Calculated properties

r²SCAN run on dicalcium plumbide (Ca2Pb) (space group Pnma) finished: F_vib including zero-point energy at 50 K = 21 meV per atom, F_vib including zero-point energy at 100 K = 14 meV per atom, F_vib including zero-point energy at 200 K = -13 meV per atom, F_vib including zero-point energy at 298 K = -52 meV per atom, F_vib including zero-point energy at 600 K = -216 meV per atom, F_vib including zero-point energy at 1000 K = -492 meV per atom
r²SCAN+rVV10 run on AgSe3I (space group Pmna) finished: F_vib including zero-point energy at 50 K = 19 meV per atom, F_vib including zero-point energy at 100 K = 10 meV per atom, F_vib including zero-point energy at 200 K = -21 meV per atom, F_vib including zero-point energy at 298 K = -64 meV per atom, F_vib including zero-point energy at 600 K = -239 meV per atom, F_vib including zero-point energy at 1000 K = -530 meV per atom
r²SCAN+U run on LaCoIrO6 (space group P312) finished: F_vib including zero-point energy at 50 K = 69 meV per atom, F_vib including zero-point energy at 100 K = 67 meV per atom, F_vib including zero-point energy at 200 K = 57 meV per atom, F_vib including zero-point energy at 298 K = 41 meV per atom, F_vib including zero-point energy at 600 K = -45 meV per atom, F_vib including zero-point energy at 1000 K = -214 meV per atom
r²SCAN run on CaTi2SnO6 (space group Amm2) finished: F_vib including zero-point energy at 50 K = 64 meV per atom, F_vib including zero-point energy at 100 K = 63 meV per atom, F_vib including zero-point energy at 200 K = 54 meV per atom, F_vib including zero-point energy at 298 K = 37 meV per atom, F_vib including zero-point energy at 600 K = -51 meV per atom, F_vib including zero-point energy at 1000 K = -224 meV per atom
r²SCAN+rVV10 run on Ag2HgSiSe3S (space group Cm) finished: F_vib including zero-point energy at 50 K = 27 meV per atom, F_vib including zero-point energy at 100 K = 19 meV per atom, F_vib including zero-point energy at 200 K = -10 meV per atom, F_vib including zero-point energy at 298 K = -49 meV per atom, F_vib including zero-point energy at 600 K = -212 meV per atom, F_vib including zero-point energy at 1000 K = -487 meV per atom
r²SCAN run on Cu2HfTe3 (space group C2/m) finished: F_vib including zero-point energy at 50 K = 21 meV per atom, F_vib including zero-point energy at 100 K = 15 meV per atom, F_vib including zero-point energy at 200 K = -11 meV per atom, F_vib including zero-point energy at 298 K = -48 meV per atom, F_vib including zero-point energy at 600 K = -208 meV per atom, F_vib including zero-point energy at 1000 K = -479 meV per atom
r²SCAN run on Na4BiPu3S8 (space group R-3m) finished: F_vib including zero-point energy at 50 K = 29 meV per atom, F_vib including zero-point energy at 100 K = 24 meV per atom, F_vib including zero-point energy at 200 K = 4 meV per atom, F_vib including zero-point energy at 298 K = -27 meV per atom, F_vib including zero-point energy at 600 K = -167 meV per atom, F_vib including zero-point energy at 1000 K = -411 meV per atom
r²SCAN run on LaBS3 (space group Pna2_1) finished: F_vib including zero-point energy at 50 K = 54 meV per atom, F_vib including zero-point energy at 100 K = 51 meV per atom, F_vib including zero-point energy at 200 K = 36 meV per atom, F_vib including zero-point energy at 298 K = 13 meV per atom, F_vib including zero-point energy at 600 K = -98 meV per atom, F_vib including zero-point energy at 1000 K = -301 meV per atom
r²SCAN+U run on V2SiO5 (space group Fddd) finished: F_vib including zero-point energy at 50 K = 84 meV per atom, F_vib including zero-point energy at 100 K = 83 meV per atom, F_vib including zero-point energy at 200 K = 77 meV per atom, F_vib including zero-point energy at 298 K = 65 meV per atom, F_vib including zero-point energy at 600 K = -6 meV per atom, F_vib including zero-point energy at 1000 K = -152 meV per atom
r²SCAN run on strontium zincate (SrZnO2) (space group Pnma) finished: F_vib including zero-point energy at 50 K = 50 meV per atom, F_vib including zero-point energy at 100 K = 48 meV per atom, F_vib including zero-point energy at 200 K = 36 meV per atom, F_vib including zero-point energy at 298 K = 14 meV per atom, F_vib including zero-point energy at 600 K = -90 meV per atom, F_vib including zero-point energy at 1000 K = -286 meV per atom
r²SCAN run on Pd25Ge9 (space group P-3) finished: F_vib including zero-point energy at 50 K = 25 meV per atom, F_vib including zero-point energy at 100 K = 20 meV per atom, F_vib including zero-point energy at 200 K = -3 meV per atom, F_vib including zero-point energy at 298 K = -38 meV per atom, F_vib including zero-point energy at 600 K = -187 meV per atom, F_vib including zero-point energy at 1000 K = -445 meV per atom
r²SCAN run on Sr2GaTaO6 (space group C2/m) finished: F_vib including zero-point energy at 50 K = 59 meV per atom, F_vib including zero-point energy at 100 K = 57 meV per atom, F_vib including zero-point energy at 200 K = 46 meV per atom, F_vib including zero-point energy at 298 K = 27 meV per atom, F_vib including zero-point energy at 600 K = -69 meV per atom, F_vib including zero-point energy at 1000 K = -253 meV per atom
r²SCAN run on stillwellite-type LaSiBO5 (space group P3_1) finished: F_vib including zero-point energy at 50 K = 96 meV per atom, F_vib including zero-point energy at 100 K = 95 meV per atom, F_vib including zero-point energy at 200 K = 88 meV per atom, F_vib including zero-point energy at 298 K = 76 meV per atom, F_vib including zero-point energy at 600 K = 7 meV per atom, F_vib including zero-point energy at 1000 K = -134 meV per atom
r²SCAN run on In2Ti2O7 (space group C2/m) finished: F_vib including zero-point energy at 50 K = 68 meV per atom, F_vib including zero-point energy at 100 K = 66 meV per atom, F_vib including zero-point energy at 200 K = 57 meV per atom, F_vib including zero-point energy at 298 K = 40 meV per atom, F_vib including zero-point energy at 600 K = -47 meV per atom, F_vib including zero-point energy at 1000 K = -218 meV per atom
r²SCAN run on Zn(NO3)2 (space group R-3) finished: F_vib including zero-point energy at 50 K = 104 meV per atom, F_vib including zero-point energy at 100 K = 102 meV per atom, F_vib including zero-point energy at 200 K = 92 meV per atom, F_vib including zero-point energy at 298 K = 76 meV per atom, F_vib including zero-point energy at 600 K = -3 meV per atom, F_vib including zero-point energy at 1000 K = -157 meV per atom
r²SCAN run on trirubidium arsenate (Rb3AsO4) (space group Pnma) finished: F_vib including zero-point energy at 50 K = 49 meV per atom, F_vib including zero-point energy at 100 K = 44 meV per atom, F_vib including zero-point energy at 200 K = 24 meV per atom, F_vib including zero-point energy at 298 K = -6 meV per atom, F_vib including zero-point energy at 600 K = -134 meV per atom, F_vib including zero-point energy at 1000 K = -361 meV per atom